## CaPd2Sn [P63/mmc, #194]
r2SCAN results
unit cell dimension a: 4.566 Å
c-axis lattice parameter: 9.207 Å
ρ_calc: 7.423 g/cm^3
nearest-neighbor distance averaged over all atoms: 2.780 Å
separation of the closest pair of atoms: 2.718 Å

## Ga2SSe2 [Cm, #8]
PBEsol results
lowest q = 0 optical phonon frequency ν_opt (minus sign if imaginary): 43.93 cm^-1

## Sr3Ca4Zn [P4/mmm]
r2SCAN results
heat of formation: -0.03 eV atom⁻¹

## MnIn2I4 [P21/m, #11]
r²SCAN+U+rVV10 results
main component Vzz of the EFG tensor at Mn: 1.32 ×10²¹ V/m²
manganese electric field gradient (EFG) asymmetry parameter: 0.14
unsigned quadrupole coupling constant (QCC) of Mn: 10.5 MHz
highest nuclear quadrupole resonance frequency of manganese: 3.14 MHz

## CaY2S4 [Pnma, #62], Y_Ca center, at the defect's most favorable μ limit
r²SCAN with HSE06 band edges results
remark: further charges may be stable
formation energy at the VBM for charge state +1: -2.46 eV
formation energy at the VBM for charge state 0: -0.02 eV

## NaCaTaS4 [P21/m, #11]
r²SCAN+rVV10 shifted to the HSE06 gap results
static index of refraction (electronic only): 2.26
electronic dielectric constant: 5.09
real part of the complex refractive index at 589 nm: 2.39
static electronic birefringence: 0.088
refractive-index anisotropy at 589 nm: 0.108
V-number: 13

## Bi3VO7 [P-1]
r2SCAN results
calculated band gap: 2.94 eV

## TlAgF4 [P21/c, #14]
r2SCAN results
G: 16 GPa
Young modulus: 44 GPa

## L12 NbRu3, (111) plane strained biaxially by -2.4%
PBEsol results
lowest q = 0 optical phonon frequency ν_opt (minus sign if imaginary): 146.1 cm^-1

## Cd3HgSb4As4 [R3m, #160], (0001) plane strained biaxially by +4.5%
CHGNet 0.3.0 (machine-learned potential) results
remark: doubtful: it relaxed to a cell whose proportions differ from the given one's by over 8%
lowest q = 0 optical phonon frequency ν_opt (minus sign if imaginary): -35.22 cm^-1

## Cu2CdGeTe2Se2 [Fmm2, #42], H_i center, at the defect's most favorable μ limit
r²SCAN+rVV10 with HSE06 band edges results
formation energy at the VBM for charge state +1: 1.30 eV
formation energy at the VBM for charge state 0: 1.89 eV
formation energy at the VBM for charge state -1: 2.67 eV

## Fr2CaAt4 [I4/mmm, #139]
r²SCAN+rVV10 results
mean Bader effective charge QB of Fr: 0.83 e
mean Bader effective charge QB of Ca: 1.47 e
mean Bader effective charge QB of At: -0.78 e

## La3Ni4As4 [Immm]
r2SCAN results
reflectance at a wavelength of 450 nm: 39 %
reflectance at a wavelength of 550 nm: 43 %
reflectance at a wavelength of 633 nm: 44 %
reflectance at a wavelength of 650 nm: 44 %

## La2In [Cmcm, #63]
r2SCAN results
energy above the convex hull: 58 meV/atom
cohesive energy Ec: 3.86 eV atom⁻¹
ρ_calc: 6.85 g/cm^3

## RbSrBO3 [P213]
r2SCAN results
magnetic moment: 0.00 Bohr magnetons per atom

## Ba3MnTa4O15 [P4/mbm, #127]
r²SCAN+U shifted to the HSE06 gap results
static index of refraction (electronic only): 2.20
electronic dielectric constant: 4.82
real part of the complex refractive index at 589 nm: 2.29
static electronic birefringence: 0.100
refractive-index anisotropy at 589 nm: 0.153
optical absorption edge at 1 μm⁻¹ (direct transitions only): 3.34 eV

## melt-quenched amorphous 40.8Nb2O5–42.3ZrO2–9.9TiO2–7HfO2 (mol%)
r²SCAN with HSE06's shift results
remark: a learned potential made the glass
calculated Tauc gap: 4.239 eV
RI at 633 nm: 2.222

## vacancy-ordered double perovskite cesium hexachlorotellurate(IV), temperature: 300 K
r²SCAN+rVV10 results
phonon frequency below which 50% of the heat is carried for a grain size of 100 nm: 33 cm^-1
phonon frequency below which 90% of the heat is carried for a grain size of 100 nm: 234 cm^-1

## Cs3BiO3 [P213, #198]
r²SCAN+rVV10 shifted to the HSE06 gap results
optical absorption edge at 10 μm⁻¹ (direct transitions only): 4.37 eV
direct absorption coefficient at 589 nm: 0.00 per μm
ideal solar cell efficiency η (thickness L = 0.5 μm, direct absorption): 0.0 %

## MnCrVS3 [P6322]
HSE06 results
calculated smallest valence-to-conduction band separation at the same k-point: 0.72 eV

## Ga7P2N4Sb [R3m, #160]
r2SCAN results
ρ_calc: 5.320 g/cm^3
nearest-neighbor distance averaged over all atoms: 2.083 Å
unit cell dimension a: 3.349 Å
c-axis lattice parameter: 70.16 Å
average distance from the N site to its 4 nearest neighbors: 2.010 Å

## KTbGeS4 [P21, #4]
r²SCAN and r²SCAN+rVV10 results
remark: signs depend on the cell's orientation
linear EO (Pockels) coefficient r22: -3.81 pm/V
linear EO (Pockels) coefficient r32: 1.17 pm/V
linear EO (Pockels) coefficient r52: -0.78 pm/V
linear EO (Pockels) coefficient r43: 0.62 pm/V
linear EO (Pockels) coefficient r12: 0.48 pm/V
linear EO (Pockels) coefficient r61: 0.27 pm/V

## CaO2 (calcium dioxide) [Pna21, #33], (100) slab, outermost layer O, subsurface Ca
r2SCAN results
change in distance of the outermost O atoms from the slab midplane on relaxation: -0.38 Å

## Cr4GeS8 [F-43m, #216]
r2SCAN results
heat of formation: -0.88 eV atom⁻¹